With r²SCAN, we obtain for Rb2La4O4Te3 [I4/mmm] a net magnetization of 0.00 Bohr magnetons per atom.
With r2SCAN+D3, we obtain for LiYbW2O8 [P2/c, No. 13] a net magnetization of 0.08 Bohr magnetons per atom.